First-principles data

When Ag vacancy in AgCuCdSiS4 (I-4) is calculated with HSE06, the ε(0/−) − Ev is 0.15 eV and the Ec − ε(0/−) is 1.97 eV.
When Sr2ZnRhO6 (R-3) is calculated with r²SCAN, the volume per atom is 12.2 Å³ per atom.